Simulation summary

We ran r²SCAN on KSi3As3 (Pbam) and found that its unit cell volume (Z = 4) is 715.7 Å³.